{"formula": "hexagonal GdPdP (gadolinium palladium phosphide)", "sg": "P6_3/mmc", "xc": "r2SCAN meta-GGA", "Cv (T = 50 K) [J/(mol K)]": 28.5, "Cv (T = 100 K) [J/(mol K)]": 50.7, "Cv (T = 200 K) [J/(mol K)]": 65.7, "Cv (T = 298 K) [J/(mol K)]": 70.5, "Cv (T = 600 K) [J/(mol K)]": 73.8, "Cv (T = 1000 K) [J/(mol K)]": 74.4}
{"formula": "orthorhombic PbUO4 (lead uranium oxide)", "sg": "Pbcm", "xc": "r2SCAN meta-GGA", "Cv (T = 50 K) [J/(mol K)]": 37.8, "Cv (T = 100 K) [J/(mol K)]": 71.4, "Cv (T = 200 K) [J/(mol K)]": 109.2, "Cv (T = 298 K) [J/(mol K)]": 126.0, "Cv (T = 600 K) [J/(mol K)]": 142.2, "Cv (T = 1000 K) [J/(mol K)]": 147.0}